DFT results

crystal  space group  system  method  binding energy of one added B atom [eV]  volume that one added B atom takes up [Å³]  change of the cell's net moment with one B atom added [μB]
Al7C3N3  No. 186  B_i defect  DFT (r2SCAN)  -0.51  -4.3  1.01